Simulation summary

[DFT (r2SCAN)] Mo1 Tc2 V8(40-3) surface (C2/m): surface energy = 3.0 J/m²
[DFT (r2SCAN)] Ag1 Cr2 Te4(311) surface (Fd-3m): surface energy = 0.5 J/m²
[r2SCAN+rVV10] LiSrB2 (I4/mmm), (001) surface: surface energy = 0.5 J/m²
[DFT (r2SCAN)] B2 Ga1 Li3 O6(011) surface (P-1), outermost layer Li, subsurface LiO2: surface energy = 0.3 J/m²